Within AM05, orthorhombic CrMg2SO8 (Amm2) is found to have a conventional cell volume (24 atoms) of 285.5 Å³. Within BLYP, tetragonal CsK2OI (P4/mmm) is found to have a conventional cell volume (5 atoms) of 187.3 Å³. Within DFT-r2SCAN, cubic ZnCu2Zr (Fm-3m) is found to have a conventional cell volume (Z = 4) of 233.8 Å³ and a volume per atom of 14.61 Å³. cubic Cu2Mg (Fd-3m) was studied in DFT-r2SCAN, where its conventional cell volume (Z = 8) equals 337.2 Å³ and its volume per atom equals 14.05 Å³. Within PET-OMAD-S (machine-learned potential), trigonal ordered PdTe1.25Se0.75 (P3m1) is found to have a conventional cell volume (12 atoms) of 263.6 Å³. Within DFT-r2SCAN, α-Ir2NdSi2 is found to have a conventional cell volume of 170.7 Å³ and a number of atoms in the cell of 10. Within optB88-vdW, SeO2 (P41212) is found to have a conventional cell volume of 175.9 Å³ and a number of atoms in the cell of 12. rhombohedral Rh2InNiO6 (R3) was studied in DFT-r2SCAN, where its conventional cell volume (hexagonal axes) equals 325.5 Å³, its number of formula units Z equals 3 and its volume per atom equals 10.85 Å³. tetragonal W2TaMo (P4mm) was studied in DFT-r2SCAN, where its conventional cell volume equals 65.07 Å³ and its number of formula units Z equals 1. Within DFT-r2SCAN, inverse Heusler CoFe2Ge is found to have a conventional cell volume (16 atoms) of 184.2 Å³. Within DFT-PBE, ZrGeO4 (P4/mmm) is found to have a conventional cell volume of 62.62 Å³, a number of formula units Z of 1 and a volume per atom of 10.44 Å³. rhombohedral Pb2LiSbTe4 (R-3m) was studied in r²SCAN+rVV10, where its conventional cell volume (hexagonal axes) equals 755.3 Å³ and its number of atoms in the cell equals 24.